Calculated properties

## trigonal NiZn5O6 (space group P3m1, #156)
CHGNet 0.3.0 (machine-learned potential) results
unit cell volume (12 atoms): 148.9 Å³
volume per atom: 12.41 Å³

## TiNb2 (space group Cmmm)
BEEF-vdW results
cell volume (Z = 4): 213.4 Å³
volume per atom: 17.78 Å³